{"formula": "LiTaSe3", "sg": "C2", "xc": "DFT-r2SCAN", "ΔE_f [eV per atom]": -1.02}
{"formula": "CaYPt2Sb2", "sg": "P-4m2", "xc": "DFT-r2SCAN", "ΔE_f [eV per atom]": -1.16}
{"formula": "La2Pd4InP3", "sg": "P-4m2", "xc": "DFT-r2SCAN", "ΔE_f [eV per atom]": -0.99}
{"formula": "GaAl3O6", "sg": "P-1", "xc": "DFT-r2SCAN", "ΔE_f [eV per atom]": -2.99}
{"formula": "La4YCu5", "sg": "P4/mmm", "xc": "DFT-r2SCAN", "ΔE_f [eV per atom]": -0.13}
{"formula": "NaCuP2O6", "sg": "C2/c", "xc": "DFT-r2SCAN", "ΔE_f [eV per atom]": -2.04}
{"formula": "Zr3Pd2Si4", "sg": "C2/m", "xc": "DFT-r2SCAN", "ΔE_f [eV per atom]": -0.87}
{"formula": "PtP4F12", "sg": "I-43m", "xc": "r²SCAN+rVV10", "ΔE_f [eV per atom]": -2.49}
{"formula": "Ba2Cu2HfS5", "sg": "C2/m", "xc": "PET-MAD-S 1.6 (machine-learned potential)", "ΔE_f [eV per atom]": -1.71}
{"formula": "Ta3Mo2Pt", "sg": "P4/mmm", "xc": "DFT-r2SCAN", "ΔE_f [eV per atom]": -0.34}
{"formula": "AgLaCu", "sg": "P4/nmm", "xc": "DFT-r2SCAN", "ΔE_f [eV per atom]": -0.13}
{"formula": "CH3N2ORb", "sg": "Pbca", "xc": "r²SCAN+rVV10", "ΔE_f [eV per atom]": -0.74}
{"formula": "Zr36Ge18N19", "sg": "P-6m2", "case": "NSP calculation", "xc": "DFT-r2SCAN", "ΔE_f [eV per atom]": -1.24}
{"formula": "Na9NTe3", "sg": "Pm-3m", "xc": "DFT-HSE06", "remark": "doubtful: it includes the strain energy of another functional's geometry", "ΔE_f [eV per atom]": -0.63}
{"formula": "TiAtCl2", "sg": "Amm2", "xc": "r²SCAN+U+rVV10", "ΔE_f [eV per atom]": -1.44}
{"formula": "InGaAl2P2Sb2", "sg": "Cm", "xc": "PET-OMat-S+D3(BJ) (machine-learned potential)", "ΔE_f [eV per atom]": -0.16}